{"formula": "Cd2SnGeP4", "sg": "I-4", "xc": "r2SCAN+rVV10", "conventional cell volume [Å³]": 379.0, "number of formula units Z": 2}
{"formula": "Pb2STe", "sg": "C2/m", "xc": "r2SCAN meta-GGA", "unit-cell volume [Å³]": 244.2, "number of atoms in the cell": 8}
{"formula": "Hf4Mo3", "sg": "C2/m", "xc": "r2SCAN meta-GGA", "unit cell volume (Z = 2) [Å³]": 263.4}
{"formula": "LaFe2Ge2", "sg": "I4/mmm", "xc": "PET-OMat-S (machine-learned potential)", "unit cell volume [Å³]": 175.3, "number of formula units Z": 2, "volume per atom [Å³]": 17.53}